Computed values

formula, symmetry, method, n⊥c (λ = 589 nm), refractive index for 589 nm light polarised parallel to the c-axis
AlGeO3, P-31m, r²SCAN shifted to the HSE06 gap, 1.79, 1.85